First-principles data

At the r2SCAN+U level, Tl4Mg3MnF12 in Im-3m, cubic shows a n(F 2p) per atom summed over filled states of 5.7 and an occupied F 2p band center relative to the valence band maximum of -3.58 eV.
At the HSEsol level, ordered Mg0.5Zn0.5S in P1, triclinic (P1 order) shows a calculated band gap Eg of 3.60 eV.
According to r2SCAN with spin–orbit coupling, In2Te3 in Cc, monoclinic has a spin-splitting energy ΔE (VB) of 17 meV, a valence-band linear Rashba/Dresselhaus spin-splitting coefficient of 0.40 eV Å, a conduction-band spin splitting of 0.00 meV and a conduction-band spin-splitting coefficient α of 0.10 eV Å.
At the r2SCAN level, TaCoGa2 in P4/mmm shows a Ta 5d contribution to N(EF) in states per eV per Ta atom of 0.63, a Co 3d contribution to N(EF) in states per eV per Co atom of 0.40, a Ga 4s contribution to N(EF) in states per eV per Ga atom of 0.023 and a Ga 4p contribution to N(EF) in states per eV per Ga atom of 0.11.
According to r2SCAN+rVV10, AgVO3·H2O in Pnma, orthorhombic has a formation energy relative to the convex hull of 57 meV per atom, a cohesive energy of the solid of 4.54 eV atom⁻¹ and a density of 4.01 g/cm³.
At the r2SCAN level, Ca2HfO4 in Pbam, orthorhombic (at 600 K) shows a median mean free path Λ of thermal energy carriers of 10 nm, a median heat-carrier speed of 3.2 km s⁻¹ and a median τph (heat carriers) of 3.5 ps.
At the r2SCAN with spin–orbit coupling level, holes in AgCu2TaS4 in P-42m shows a max. power factor/τ (Seebeck magnitude ≥ 100 μV/K, T = 300 K) of 10 ×10¹⁰ W/(m K² s).
According to r2SCAN, CoMn2Ti2S8 in C2/m, monoclinic has an average partial charge on cobalt by Bader partitioning of 0.77 e, an average partial charge on manganese by Bader partitioning of 1.33 e, an average partial charge on titanium by Bader partitioning of 1.83 e and an average partial charge on sulfur by Bader partitioning of -0.89 e.
According to r2SCAN, TiRhPtZn in F-43m, cubic has a density of states at the Fermi level of 0.80 per eV per atom.
At the r2SCAN level, Na5Np3O12 in P-62m, hexagonal shows a size of the spin moment per neptunium atom with spin-orbit interaction included of 0.55 μB.
According to HSE06 with spin–orbit coupling, holes in MgHg2CdTe4 in I-42m has a Seebeck coefficient S at T = 900 K and doping concentration 1e+18 cm⁻³ of 573 μV/K, a Seebeck coefficient S at T = 900 K and doping concentration 1e+19 cm⁻³ of 420 μV/K, a Seebeck coefficient S at T = 900 K and doping concentration 1e+20 cm⁻³ of 230 μV/K and a Seebeck coefficient S at T = 900 K and doping concentration 1e+21 cm⁻³ of 89 μV/K.
According to r2SCAN, alpha-WB in I41/amd, tetragonal (remark: metallic, and in good metals electrons carry most of the heat) has an electronic part of the thermal conductivity at 300 K derived from the electrical resistivity via the W–F law of 49 W/m-K, a B/G of 1.64, a P-wave velocity VP of 6.48 km s⁻¹, a vt of 3.76 km s⁻¹, a mean acoustic wave velocity of 4.17 km s⁻¹, a Debye temperature (ΘD) of 570 K and a minimum lattice thermal conductivity of 1.6 W/m-K. Experimentally, it has a Debye temperature of 391 K (calorimetric, low-temperature specific heat).